Computed values

According to PET-OMat-S (machine-learned potential), Zr2As2Te (space group Immm) has a volume of the conventional unit cell (10 atoms) of 262.7 Å³ and a volume per atom of 26.27 Å³.

According to r²SCAN, ScGaO2 (space group R3m) has a cell volume (hexagonal axes) of 177.8 Å³ and a number of atoms in the cell of 12.

According to GGA-PBE, Y2CuO2Se2 (space group P-4m2) has a unit cell volume (Z = 1) of 128.3 Å³.

At the r²SCAN level, SrCa(CO3)2 (space group #4) shows a unit cell volume of 263.4 Å³ and a number of formula units Z of 2.

At the r²SCAN level, NiRuP (space group #216) shows a cell volume V of 152.8 Å³ and a number of atoms in the cell of 12.

At the r²SCAN level, Pt4Zn (space group #87) shows a unit cell volume of 149.6 Å³ and a number of formula units Z of 2.

At the GGA-PBE level, silicon (space group #194) shows a conventional cell volume of 57.65 Å³ and a number of atoms in the cell of 4.

At the r²SCAN level, MgZn3Cd6S2Te8 (space group P1) shows a unit-cell volume of 614.3 Å³ and a number of formula units Z of 1.

According to r2SCAN+U, SrCuCrF6 (space group P-31c) has a volume of the unit cell (Z = 2) of 260.6 Å³ and a volume per atom of 14.48 Å³.

At the HSE06 level, Mg2HgTe3 (space group Cc) shows a cell volume of 822.7 Å³, a number of formula units Z of 4 and a volume per atom of 34.28 Å³.

At the PET-OMat-S (machine-learned potential) level, CoInNi4 (space group Pm) shows a volume of the conventional unit cell (6 atoms) of 74.52 Å³.

According to r2SCANh, Cs2LiNF6 (space group #225) has a unit cell volume of 594.7 Å³, a number of formula units Z of 4 and a volume per atom of 14.87 Å³.

According to r²SCAN, Hf9SbTe17 (space group P3m1) has a unit cell volume (27 atoms) of 865.3 Å³.

At the r²SCAN level, Cu3PTe2S2 (space group #31) shows a unit cell volume (16 atoms) of 338.6 Å³.

According to MACE-MPA-0 (machine-learned potential), B2 ScRh has a volume of the conventional unit cell of 33.56 Å³ and a number of formula units Z of 1.

According to rigid-ion Morse (force field), ordered Sn0.25Ge0.5Si0.25O2 (space group #6) has a unit cell volume of 116.7 Å³ and a number of atoms in the cell of 12.